Formula	Space group	Case	Theory	Remark	E_vac − E_CBM [eV]	measured
Si2NCl5	P21/c	(001) surface, ending in Cl over Cl, Cl, Si and N, from the bulk band edges	r²SCAN+rVV10	-	2.01	-
CuC₄ONH₇Cl (010)	C2/m, no. 12	outermost layer 2 H, subsurface Cl, from the bulk band edges	hybrid DFT (HSE06)	-	2.26	-
Na₂KP	-	(110)-oriented film, thickness ≈ 8 Å, indices referred to the ordered cell	DFT (r2SCAN)	-	2.65	-
HgCu₂O₄ (001)	I4₁/amd, no. 141	outermost layer a half-occupied layer of Hg, subsurface 2 O, from the bulk band edges	DFT (r2SCAN)	-	5.17	-
CdPb₃SeTe₃ (010)	Cm, no. 8	11.0 Å thick film	hybrid DFT (HSE06)	-	3.84	-
HNiOCl (010)	R3m, no. 160	4.9 Å thick film	DFT (r2SCAN)	-	5.11	-
ordered In₀.₅Al₀.₅S (010)	Ima2, no. 46	4.5 Å thick film	hybrid DFT (HSE06)	-	3.17	-
Sn₂CaTe₃	-	(001)-oriented film, slab thickness ca. 13 Å, Miller indices {110} referred to the underlying cubic lattice	DFT (PBEsol)	-	4.57	-
MgCd7Te8	F-43m	(210) surface, ending in half a plane of Te over MgCd3, from the bulk band edges	r²SCAN+rVV10	-	4.62	-
CdK₄Cl₆ (101̄1)	R3̄c, no. 167	outermost layer Cl, subsurface 2 K, from the bulk band edges	r²SCAN+rVV10	-	1.52	-
Hg₂MgS₃ (100)	Cmc2₁, no. 36	18.4 Å thick film	HSE12	-	4.32	-
Zn2SnSe4	I-42m	(001) surface, ending in half a plane of Sn over 2 Se, from the bulk band edges	r²SCAN+rVV10	-	3.98	-
MgBaAsF	-	(100)-oriented film, thickness ≈ 11 Å, indices referred to the ordered cell	HLE16	-	2.40	-
Cs2Li2GeO4	P-1	(101) surface, ending in Li over 2 Cs, from the bulk band edges	DFT (r2SCAN)	-	-0.67	-
Cd₂Mg₂S₃Te (112̄0)	R3m, no. 160	6.3 Å thick film	r²SCAN+rVV10	-	3.61	-
Y₄BaSi₅O₁₇ (010)	P2₁/m, no. 11	outermost layer a half-occupied layer of O, subsurface O and Y, from the bulk band edges	hybrid DFT (HSE06)	-	1.33	-
molysite (FeCl₃)	-	(101̄7)-oriented surface, outermost layer Cl, subsurface Cl and Fe, from the bulk band edges	hybrid DFT (HSE06)	-	5.78	-
CdAg₂SiSe₃S (001)	Cm, no. 8	outermost layer a half-occupied layer of Ag, subsurface Se, from the bulk band edges	hybrid DFT (HSE06)	-	4.01	-
CuTb₂KS₄ (001)	Cmcm, no. 63	outermost layer S, subsurface Tb, from the bulk band edges	hybrid DFT (HSE06)	4f levels left out	3.82	-
AuRbC₂ (110)	P4/mmm, no. 123	6.3 Å thick film	hybrid DFT (HSE06)	-	2.08	-
CaAs₂O₆ (0001)	P3̄1m, no. 162	outermost layer a half-occupied layer of Ca, subsurface 3 O, from the bulk band edges	DFT (r2SCAN)	-	0.42	-
L21 TiFe₂Si (110)	-	outermost layer TiFe2Si, subsurface TiFe2Si, from the bulk band edges	DFT (r2SCAN)	-	3.65	-
Ba2WO5	Pnma	(001) surface, ending in Ba over O, from the bulk band edges	hybrid DFT (HSE06)	-	0.42	-
Zn₆S₅Te (100)	C2, no. 5	11.6 Å thick film	DFT (PBEsol)	-	3.76	-
AuNaO₂ (100)	Cmcm, no. 63	outermost layer AuNaO2, subsurface AuNaO2, from the bulk band edges	hybrid DFT (HSE06)	-	3.36	-
TaY₃O₇ (001)	Cmcm, no. 63	outermost layer Y₂O₃, subsurface 2 O, from the bulk band edges	hybrid DFT (HSE06)	-	0.18	-
MnNa₅O₄ (110)	Pmn2₁, no. 31	outermost layer Na, subsurface Na and O, from the bulk band edges	r²SCAN+U	-	0.01	-
ZnSr₂BaO₄ (100)	Cmcm, no. 63	outermost layer ZnSr2BaO4, subsurface ZnSr2BaO4, from the bulk band edges	hybrid DFT (HSE06)	-	0.26	-
Lu2O3	R-3c	(0001) surface, 9.8 Å film	DFT (r2SCAN)	-	1.03	Lu2O3 (Ia-3): surface electron affinity 2 eV
Li₄P₂O₈·4H₂O (100)	P2₁/c, no. 14	outermost layer H, subsurface LiO, from the bulk band edges	hybrid DFT (HSE06)	-	0.70	-
SrLaAgSeS2	Cmcm	(001) surface, ending in half a plane of SrAgSe over S, from the bulk band edges	r²SCAN+rVV10	-	3.35	-
BaPdWO6	P312	(11-22) surface, ending in half a plane of O over O, half a plane of O and BaPdW, from the bulk band edges	hybrid DFT (HSE06)	-	4.55	-